Formula  Symmetry  Method  Remark  Magnetic moment [μB per formula unit]
Heusler CuAuZn2  Fm-3m  DFT (PBEsol)  -  0.00
Rb3In2CrO6  R-3m  r2SCAN meta-GGA  the magnetic order is undecided  3.0
RbTlBr4  I41/a  r2SCAN meta-GGA  -  0.00
In3SbTe2  Immm  r²SCAN+rVV10  -  0.00
Ba23Sr8CdO32  P4/mmm  r²SCAN0  -  0.00
PdPtBr6  P-31m  r²SCAN+rVV10  -  0.00
KNa2(IO3)3  P3c1  r2SCAN meta-GGA  -  0.00
MoReS2Se2  P-6m2  r2SCAN meta-GGA  another spin order may be lower  0.78
Ba2Ta15O32  R-3  r2SCAN meta-GGA  -  0.00
KNa7Be4I16  Pm  r²SCAN+rVV10  -  0.00
SrZrNSF  P4/nmm  r2SCAN meta-GGA  -  0.00
Ni5BiAs  Fd-3m  DFT (PBE)  -  0.00